DFT results

Sr2Sb in I4/mmm, tetragonal
functional: MACE-MPA-0 (machine-learned potential)
unit cell volume: 453.6 Å³
number of formula units Z: 4
volume per atom: 37.80 Å³

Al3GaPAs3 in Pm, monoclinic
functional: PET-OMAD-S (machine-learned potential)
unit cell volume: 177.6 Å³
number of formula units Z: 1

Al2Zn3S6 in R3, rhombohedral
functional: HSE06 hybrid DFT
cell volume V (hexagonal axes): 695.0 Å³
number of atoms in the cell: 33

Ir2ZnSe4 in P-3m1, trigonal
functional: r2SCAN meta-GGA
volume of the unit cell: 310.4 Å³
number of atoms in the cell: 14

SnGe in Imm2
functional: MACE-MPA-0 (machine-learned potential)
cell volume V (20 atoms): 583.0 Å³

BaSn2 in P-3m1
functional: PET-OMat-S (machine-learned potential)
unit cell volume: 110.0 Å³
number of atoms in the cell: 3
volume per atom: 36.68 Å³

Al2ZnHf3 in P4/mmm, tetragonal
functional: HSE06 hybrid DFT
cell volume V: 111.2 Å³
number of formula units Z: 1
volume per atom: 18.54 Å³

NbNaTe2 in P63/mmc, hexagonal
functional: r2SCAN meta-GGA
unit-cell volume: 203.9 Å³
number of atoms in the cell: 8

Au5Y in P6/mmm, hexagonal
functional: r²SCAN+SOC
volume of the unit cell (Z = 1): 120.6 Å³

ScZr2TlB5 in R-3m
functional: r2SCAN meta-GGA
volume of the unit cell (hexagonal axes, 54 atoms): 669.1 Å³
volume per atom: 12.39 Å³

FeSc6Te2 in P-62m, hexagonal
functional: r2SCAN meta-GGA
cell volume (Z = 1): 198.4 Å³

Hg3Sb2S6 in C2/m, monoclinic
functional: r²SCAN+rVV10
volume of the conventional unit cell: 583.0 Å³
number of atoms in the cell: 22
volume per atom: 26.50 Å³

SnGeS4 in I-4, tetragonal
functional: PET-MAD-S 1.6+D3(BJ) (machine-learned potential)
conventional cell volume: 303.0 Å³
number of formula units Z: 2
volume per atom: 25.25 Å³

Tl3TeCl7 in Cm, monoclinic
functional: r²SCAN+rVV10
conventional cell volume: 706.2 Å³
number of atoms in the cell: 22

fcc Pd
functional: DFT (PBE)
cell volume (4 atoms): 61.18 Å³

Sc4Zr9S24 in Cm
functional: r²SCAN+rVV10
cell volume V (74 atoms): 1658 Å³
volume per atom: 22.40 Å³

CaNiGe2 in Immm
functional: r2SCAN meta-GGA
cell volume V (32 atoms): 573.1 Å³

NaLaZr2O6 in Imm2
functional: MACE-MPA-0 (machine-learned potential)
unit-cell volume (Z = 2): 278.4 Å³

Ga4TeSe5 in C2, monoclinic
functional: r2SCAN meta-GGA
unit cell volume: 452.9 Å³
number of atoms in the cell: 20

thortveitite-type Sc2Ge2O7 in C2/m
functional: r2SCAN meta-GGA
unit cell volume (Z = 2): 274.3 Å³
volume per atom: 12.47 Å³

SrNaBO3 in Pnma, orthorhombic
functional: HSE06 hybrid DFT
cell volume: 293.0 Å³
number of formula units Z: 4

lacunar spinel Mo4GaS8 in F-43m, cubic
functional: r²SCAN+D4
unit cell volume (Z = 4): 926.6 Å³
volume per atom: 17.82 Å³

BN in P-6m2, hexagonal
functional: DFT-LDA
unit cell volume (Z = 2): 34.20 Å³

TaBiPb2O6 in Fm-3m, cubic
functional: r2SCAN meta-GGA
conventional cell volume (40 atoms): 618.9 Å³
volume per atom: 15.47 Å³